Calculated properties

| compound | space group | case | method | remark | result |
|---|---|---|---|---|---|
| C2/m TiO(201) on Cmcm BaCu4S3(011) | - | - | r²SCAN+rVV10 | this method failed a lab check: work of separation | work of separation 2.02 J/m2 |
| Ba5Ga2Al3Pb | P-6m2, no. 187 | - | r2SCAN | - | electronic density of states at the Fermi level N(E_F) 0.24 per eV per atom |
| BiSb3Te6 | R3m, no. 160 | mobile holes (h⁺) | HSE06+SOC | - | thermopower S with 1e+18 carriers/cm³ at 600 K 95 μV/K; thermopower S with 1e+19 carriers/cm³ at 600 K 196 μV/K; thermopower S with 1e+20 carriers/cm³ at 600 K 159 μV/K |
| Y5Co2 | C2/c, no. 15 | - | r2SCAN | - | average QTAIM atomic volume of Y 21.8 Å³; average QTAIM atomic volume of Co 34.4 Å³ |
| AgIrTeO6 | P-31c, no. 163 | - | r2SCAN | - | shear modulus 30.4 GPa; Young's modulus of elasticity 81.7 GPa; Poisson ratio (ν) 0.34; density ρ 7.50 g/cm3; K 64.6 GPa; Ranganathan–Ostoja-Starzewski anisotropy index 4.2 |
| Mg3Ni on amorphous Al2O3 | - | - | r2SCAN | a learned potential made the glass | work function Φ of the detached electrode 3.386 eV |
| TiCoRuZn | P4mm, no. 99 | - | r2SCAN | - | imaginary part of the interband dielectric function at 0.5 eV 82; imaginary part of the interband dielectric function at 0.75 eV 35; imaginary part of the interband dielectric function at 1 eV 31; imaginary part of the interband dielectric function at 1.25 eV 28; imaginary part of the interband dielectric function at 1.5 eV 26; imaginary part of the interband dielectric function at 2 eV 22 |
| PtSeTe/PdSe2 vdW heterojunction | - | - | r²SCAN+rVV10 with HSE06 band edges | - | CBO (PtSeTe − PdSe2) -0.0918 eV |